compound, symmetry, case, theory, remark, result
Mg3Ir4Al, P4/mmm, -, DFT-r2SCAN, -, mean Bader basin volume (Mg) 4.7 Å³; mean Bader basin volume (Ir) 24.1 Å³; mean Bader basin volume (Al) 4.3 Å³
NbSiSb, P4/nmm, mobile holes (h⁺), HSE06+SOC, -, Seebeck coefficient at 900 K (doping 1e+18 per cm³) -13 μV/K; Seebeck coefficient at 900 K (doping 1e+19 per cm³) -12 μV/K; Seebeck coefficient at 900 K (doping 1e+20 per cm³) -12 μV/K; Seebeck coefficient at 900 K (doping 1e+21 per cm³) 0 μV/K
La4InSbSe2, P2/m, -, SevenNet-l3i5 (machine-learned potential), -, shear modulus (Hill average) 23.72 GPa; Young's modulus (Hill average) 62.16 GPa; Poisson's ratio (Hill average) 0.310; longitudinal speed of sound in a polycrystal 3.741 km/s; transverse speed of sound in a polycrystal 1.961 km/s; elastic Debye temperature 205.7 K
CdSb (cadmium antimonide), Pbca, -, vdW-DF2, -, isotropic shear modulus 11.3 GPa; isotropic Young's modulus 29.5 GPa; isotropic Poisson's ratio 0.307; elastic constant C11 25.6 GPa; elastic constant C12 20.3 GPa; elastic constant C13 20.8 GPa
HfTiN2, R-3m, "(11-20)-oriented surface, 9.3 Å thick layer", DFT-PBEsol, -, surface energy 2.92 J/m2
YGeO3, P4_12_12, -, DFT-r2SCAN, -, calculated least direct gap 4.04 eV
Sr2Al2GeO7, P2_1, at a temperature of 600 K, DFT-r2SCAN, -, lattice thermal conductivity (a) 1.6 W/(m K); lattice thermal conductivity (b) 2.2 W/(m K); lattice thermal conductivity (c) 2.1 W/(m K)
Sc5RhNi4, P4/mmm, -, SevenNet-l3i5 (machine-learned potential), -, bulk modulus 114 GPa
amorphous Al72Sr28 oxide, -, -, r²SCAN+rVV10, a learned potential made the glass; this method failed its lab check; its conductivities tend to be low, Allen-Feldman thermal conductivity (600 K) 1.11 W/(m K)
C16H12CdN2O8, P2/c, -, r²SCAN+rVV10, -, shear modulus 7.3 GPa; Young's modulus 19.5 GPa; Poisson ratio 0.33; density 1.92 g/cm³; hydrostatic bulk modulus 12.3 GPa; universal anisotropy index 5.8
ZrSi2 (zirconium disilicide), P4_2/nmc, (103)-oriented surface, DFT-r2SCAN, -, surface energy 1.71 J/m2
Ba2Sn, Pnma, mobile holes (h⁺), r²SCAN+SOC, "The undoped crystal's own electrons and holes change the coefficient by 10 μV/K or more up to 10¹⁹ per cm³ at 600 K and up to 10²⁰ at 900 K, and the second set's often at heavier doping and lower temperature too. Those values, of which some even have their sign reversed, hang on the gap, and on giving electrons and holes the same relaxation time. r2SCAN usually makes a gap too narrow. HSE06 gives these bands a gap of 0.38 eV", Seebeck coefficient at 300 K (doping 1e+18 per cm³) 400 μV/K; Seebeck coefficient at 300 K (doping 1e+19 per cm³) 214 μV/K; Seebeck coefficient at 300 K (doping 1e+20 per cm³) 69 μV/K; Seebeck coefficient at 300 K (doping 1e+21 per cm³) 48 μV/K